According to r2SCAN meta-GGA, Sr2Ag5Zn2 (P4/mmm) has a ΔE_hull of 100 meV atom⁻¹, a cohesion energy of 2.46 eV atom⁻¹, an electronic density of states at the Fermi level N(EF) of 0.37 per eV per atom, a bare electronic specific heat coefficient γ of 7.92 mJ/(mol K²) and a D_calc of 7.08 g/cc. At the r2SCAN meta-GGA level, La3Co2In7 (Cmmm) shows a ΔE_hull of 124 meV atom⁻¹, a cohesion energy of 3.58 eV atom⁻¹, an electronic density of states at the Fermi level N(EF) of 0.44 per eV per atom, a bare electronic specific heat coefficient γ of 12.6 mJ/(mol K²) and a D_calc of 7.34 g/cc. According to r2SCAN meta-GGA, Ba2Au7Sn (P-4m2) has a ΔE_hull of 41 meV atom⁻¹, a cohesion energy of 3.66 eV atom⁻¹, an electronic density of states at the Fermi level N(EF) of 0.39 per eV per atom, a bare electronic specific heat coefficient γ of 9.3 mJ/(mol K²), a D_calc of 11.88 g/cc and a formation energy with SOC of -0.526 eV atom⁻¹. According to r2SCAN meta-GGA, Pt2PdIn (P21/m) has a ΔE_hull of 50 meV atom⁻¹, a cohesion energy of 4.87 eV atom⁻¹, an electronic density of states at the Fermi level N(EF) of 0.38 per eV per atom, a bare electronic specific heat coefficient γ of 3.60 mJ/(mol K²), a D_calc of 15.64 g/cc and a formation energy with SOC of -0.383 eV atom⁻¹.